Simulation summary

Within AM05, Rb2Cu2HfS4 in C222, #21 is found to have a cell volume V (Z = 2) of 425.4 Å³.
IrNi2AgO6 in R3 was studied in SevenNet-0 (machine-learned potential), where its cell volume V (hexagonal axes) equals 339.1 Å³, its number of formula units Z equals 3 and its volume per atom equals 11.30 Å³.
kieserite-type FeSO4·H2O was studied in r2SCAN+U, where its cell volume V equals 367.6 Å³ and its number of atoms in the cell equals 36.
Within r2SCAN meta-GGA, Fr2PoO3 in Pnma, #62 is found to have a cell volume V of 711.1 Å³ and a number of atoms in the cell of 24.
C40 vanadium disilicide was studied in DFT-LDA, where its cell volume V (9 atoms) equals 110.3 Å³.
Hg4Sn2SiGeAs8 in Amm2 was studied in DFT (PBEsol), where its cell volume V (32 atoms) equals 846.2 Å³.
MgScHf in P3m1, #156 was studied in r2SCAN meta-GGA, where its cell volume V (Z = 1) equals 69.68 Å³ and its volume per atom equals 23.23 Å³.
Within vdW-DF-cx, Pb2GeSn in P-4m2 is found to have a cell volume V of 143.7 Å³, a number of formula units Z of 1 and a volume per atom of 35.94 Å³.
Ba3BN3 in P4/mmm, #123 was studied in r2SCAN0, where its cell volume V equals 146.4 Å³ and its number of atoms in the cell equals 7.
Within r2SCAN+D3(BJ), CaYC4 in Cmmm, #65 is found to have a cell volume V of 172.4 Å³ and a number of formula units Z of 2.
Ga2B in P2 was studied in r2SCAN meta-GGA, where its cell volume V (72 atoms) equals 1111 Å³.
CdZnSSe in Pmm2, #25 was studied in SevenNet-0 (machine-learned potential), where its cell volume V equals 99.17 Å³ and its number of formula units Z equals 1.
Within r2SCAN meta-GGA, tricesium hexafluoroscandate (Cs3ScF6) in Fm-3m, #225 is found to have a cell volume V of 894.6 Å³, a number of atoms in the cell of 40 and a volume per atom of 22.37 Å³.
Y2NiPt2 in Immm, #71 was studied in r2SCAN meta-GGA, where its cell volume V equals 197.7 Å³, its number of formula units Z equals 2 and its volume per atom equals 19.77 Å³.
Sr2NbTiO6 in P4/mmm, #123 was studied in DFT (PBEsol), where its cell volume V equals 126.0 Å³ and its number of atoms in the cell equals 10.
Within DFT (PBE), CoAuCu2Zn4 in Pmmm, #47 is found to have a cell volume V of 108.9 Å³, a number of atoms in the cell of 8 and a volume per atom of 13.61 Å³.
Within DFT (PBEsol), ZrTaNb2N4 in P-6m2, #187 is found to have a cell volume V (Z = 1) of 85.79 Å³ and a volume per atom of 10.72 Å³.
LiLu2Pt in Fm-3m was studied in r2SCAN meta-GGA, where its cell volume V equals 322.0 Å³ and its number of formula units Z equals 4.
CuFeCl4 in P-42c, #112 was studied in r2SCAN+U, where its cell volume V equals 298.8 Å³ and its number of formula units Z equals 2.
La2Ir3CuZn4 in P-4m2, #115 was studied in r2SCAN meta-GGA, where its cell volume V equals 183.9 Å³ and its number of formula units Z equals 1.
Within r2SCAN meta-GGA, Li2CaMg2Si2 in R-3m is found to have a cell volume V (hexagonal axes) of 415.4 Å³ and a number of formula units Z of 3.
Within r2SCAN meta-GGA, ThCuIn in F-43m, #216 is found to have a cell volume V (Z = 4) of 294.7 Å³.
WTi3N4 in Cmm2, #35 was studied in HSE06 hybrid DFT, where its cell volume V (Z = 2) equals 154.4 Å³.
Within HSE06 hybrid DFT, ordered W0.5Mo0.5Pt in P4/mmm, #123 is found to have a cell volume V (4 atoms) of 60.19 Å³.
Within SevenNet-l3i5 (machine-learned potential), Ba2Ag2Al2GaSn3 in C2, #5 is found to have a cell volume V of 534.1 Å³ and a number of atoms in the cell of 20.
Within r2SCAN meta-GGA, ordered HgSe0.25S0.75 in C2, #5 is found to have a cell volume V of 1251 Å³ and a number of atoms in the cell of 48.
CoCu2Ni in Cm, #8 was studied in SevenNet-l3i5 (machine-learned potential), where its cell volume V equals 90.05 Å³, its number of formula units Z equals 2 and its volume per atom equals 11.26 Å³.
Within rVV10, GeBi2S2Te2 in R3m is found to have a cell volume V (hexagonal axes) of 609.1 Å³, a number of formula units Z of 3 and a volume per atom of 29.01 Å³.
tetragonal CuRh2O4 was studied in r2SCAN meta-GGA, where its cell volume V equals 304.6 Å³ and its number of atoms in the cell equals 28.
Within r2SCAN meta-GGA, Cm3O in P6_322, #182 is found to have a cell volume V (8 atoms) of 192.6 Å³ and a volume per atom of 24.08 Å³.
Co2ZnSi in P-6m2 was studied in r2SCAN meta-GGA, where its cell volume V equals 45.92 Å³, its number of formula units Z equals 1 and its volume per atom equals 11.48 Å³.
plumbic iodide (PbI4) in I-42m, #121 was studied in PET-OMat-S+D3(BJ) (machine-learned potential), where its cell volume V (10 atoms) equals 434.7 Å³.